Computed values

At the r2SCAN level, F1 S1 Y1 in Pnma, orthorhombic shows a CV at 50 K of 14.1 J/(mol K), a CV at 100 K of 36.9 J/(mol K), a CV at 200 K of 59.1 J/(mol K), a CV at 298 K of 66.9 J/(mol K), a CV at 600 K of 72.6 J/(mol K) and a CV at 1000 K of 74.1 J/(mol K). At the PBEsol+DMFT level, Co2 Ga1 Ir2 Mg1 Ti2 in P-4m2, tetragonal shows an electronic specific heat coefficient of 28.560 mJ/(mol K²). At the r2SCAN level, B6 Cs2 H24 Li1 Y1 in Fm-3, cubic shows a phonon contribution to the entropy (T = 50 K) of 65 J/(mol K), a phonon contribution to the entropy (T = 100 K) of 153 J/(mol K), a phonon contribution to the entropy (T = 200 K) of 313 J/(mol K), a phonon contribution to the entropy (T = 298 K) of 442 J/(mol K), a phonon contribution to the entropy (T = 600 K) of 755 J/(mol K) and a phonon contribution to the entropy (T = 1000 K) of 1061 J/(mol K). At the PET-MAD, harmonic, at constant volume, on a structure that the potential relaxed and DFT didn't level, YScZrO5 in P31m shows a harmonic vibrational heat capacity at T = 298 K using a machine-learning force field (MLFF) of 154.4 J/(mol K).